Computed values

[EAM (force field)] PtCuAl6 in P4/mmm: unit-cell volume (8 atoms) = 121.9 Å³
[r²SCAN] LaMgNiAl in Cmc2_1: unit-cell volume (16 atoms) = 325.8 Å³
[PBEsol+D3(BJ)] gray As in R-3m (remark: doubtful: it relaxed to a cell whose proportions differ from the given one's by over 8%): unit-cell volume (hexagonal axes, 6 atoms) = 119.0 Å³
[r2SCAN+U] Ba4MnNbO9 in P2: unit-cell volume = 244.2 Å³, number of atoms in the cell = 15
[r²SCAN] Mg2ZnSb2 in P3m1: unit-cell volume (5 atoms) = 123.6 Å³
[r²SCAN] Gd2IrO5 in P-1: unit-cell volume = 221.8 Å³, number of atoms in the cell = 16, volume per atom = 13.86 Å³
[r²SCAN] CuGaCl4 in P-42c: unit-cell volume (Z = 2) = 299.2 Å³, volume per atom = 24.93 Å³
[optB88-vdW] InGa3SeS3 in P3m1: unit-cell volume = 196.9 Å³, number of atoms in the cell = 8, volume per atom = 24.62 Å³
[GGA-PBE] TaNbAl6 in P4/mmm: unit-cell volume = 128.0 Å³, number of formula units Z = 1
[r2SCAN+U] Ni6Ga2O9 in P-31m: unit-cell volume = 162.5 Å³, number of atoms in the cell = 17, volume per atom = 9.560 Å³
[r²SCAN] NdW2O7 in Cmcm: unit-cell volume (40 atoms) = 504.8 Å³
[HSE] LuCo4Au in F-43m: unit-cell volume = 354.7 Å³, number of formula units Z = 4